Simulation summary

K2BaMo2O8 (R-3m, #166), uniaxial strain ∥ [1-100]: +2%, transverse dimensions constant by r2SCAN → energy relative to the unstrained structure 1.136 meV per atom, σ_uniaxial (tensile > 0) 1.039 GPa
BaPbHf2O6 (Pmm2, #25), +2.25% shear deformation between [001] and [010] by MACE-MPA-0 (machine-learned potential) → energy relative to the unstrained structure 1.751 meV per atom, tangential stress 1.686 GPa
La2CuAu3Sn4 (P-4m2, #115), -1.6% isotropic strain within the (110) plane by MACE-MPA-0 (machine-learned potential) → energy relative to the unstrained structure 3.882 meV per atom, avg. in-plane stress (+ = tension) -1.548 GPa
WPd6Ga (P4/mmm, #123), +1% isotropic strain within the (100) plane by MACE-MPA-0 (machine-learned potential) → energy relative to the unstrained structure 2.216 meV per atom, avg. in-plane stress (+ = tension) 2.277 GPa
tantalum(V) oxide (C2/m, #12), -2% isotropic strain within the (100) plane by AM05 → energy relative to the unstrained structure 6.274 meV per atom, avg. in-plane stress (+ = tension) -2.810 GPa
Fe7Ni (Pmmm, #47), +2% isotropic strain within the (100) plane by EAM (force field) → energy relative to the unstrained structure 4.455 meV per atom, avg. in-plane stress (+ = tension) 3.068 GPa
YScInN3 (Imm2, #44), uniaxial [001] strain of -1.5% by PET-OMat-S (machine-learned potential) → energy relative to the unstrained structure 2.542 meV per atom, σ_uniaxial (tensile > 0) -4.164 GPa
tetraindium triselenide (Pnnm, #58), +3.6% shear deformation between [010] and [001] by PBEsol → energy relative to the unstrained structure 3.209 meV per atom, tangential stress 1.053 GPa
Ga3BP4 (P-4m2, #115), +2.25% isotropic strain within the (001) plane by LDA → energy relative to the unstrained structure 9.167 meV per atom, avg. in-plane stress (+ = tension) 3.647 GPa
Ga3Al3As2Sb4 (P3m1), -1.6% biaxial strain in the (10-10) plane by PET-OMat-S+D3(BJ) (machine-learned potential) → energy relative to the unstrained structure 4.914 meV per atom, avg. in-plane stress (+ = tension) -1.840 GPa
MoSi2-type Au2Al, uniaxial [110] strain of +1.6% by EAM (force field) → energy relative to the unstrained structure 1.228 meV per atom, σ_uniaxial (tensile > 0) 1.452 GPa
PbCd2ZnSe4 (Pm), -1.2% biaxial strain in the (001) plane by SevenNet-0 (machine-learned potential) → energy relative to the unstrained structure 1.414 meV per atom, avg. in-plane stress (+ = tension) -0.628 GPa
Hf2N2S (P-3m1), +1.5% uniaxial strain along [0001] by N12 → energy relative to the unstrained structure 2.024 meV per atom, σ_uniaxial (tensile > 0) 3.473 GPa
In3AlP2Sb2 (P3m1, #156), -0.5% isotropic strain within the (10-10) plane by r2SCAN → energy relative to the unstrained structure 0.388 meV per atom, avg. in-plane stress (+ = tension) -0.464 GPa
BeCN2 (I-4m2, #119), +1.5% isotropic strain within the (001) plane by r2SCAN → energy relative to the unstrained structure 2.153 meV per atom, avg. in-plane stress (+ = tension) 2.768 GPa
hexagonal tantalum disilicide, uniaxial [11-20] strain of +2% by MACE-MPA-0 (machine-learned potential) → energy relative to the unstrained structure 7.156 meV per atom, σ_uniaxial (tensile > 0) 7.863 GPa
Ga6AsP5 (C222, #21), uniaxial [010] strain of -0.8% by PBEsol → energy relative to the unstrained structure 0.430 meV per atom, σ_uniaxial (tensile > 0) -0.757 GPa
CsBrF6 (R-3m), +1.5% biaxial strain in the (11-20) plane by PET-OMat-S+D3(BJ) (machine-learned potential) → energy relative to the unstrained structure 0.551 meV per atom, avg. in-plane stress (+ = tension) 0.304 GPa
Cs2Hg2Br2I3Cl (Pm), +1.6% uniaxial strain along [001], other dimensions held by PBEsol → energy relative to the unstrained structure 0.087 meV per atom, σ_uniaxial (tensile > 0) 0.072 GPa
MgCu2SiS4 (I-42m, #121), +2.25% biaxial (001) strain at constant perpendicular cell length by r2SCAN → energy relative to the unstrained structure 10.33 meV per atom, avg. in-plane stress (+ = tension) 3.757 GPa
In3BN3P (P3m1, #156), +2% isotropic strain within the (11-20) plane by optB88-vdW → energy relative to the unstrained structure 9.538 meV per atom, avg. in-plane stress (+ = tension) 4.843 GPa
SrMg2N2 (P-3m1, #164), uniaxial [1-100] strain of -0.75% by AM05 → energy relative to the unstrained structure 0.460 meV per atom, σ_uniaxial (tensile > 0) -1.260 GPa
CuAu-I GaAlAs2, -2.25% isotropic strain within the (100) plane by PBEsol → energy relative to the unstrained structure 11.04 meV per atom, avg. in-plane stress (+ = tension) -3.451 GPa
scheelite strontium tungsten oxide, +4.5% shear deformation between [001] and [100] by PBEsol → energy relative to the unstrained structure 2.848 meV per atom, tangential stress 1.367 GPa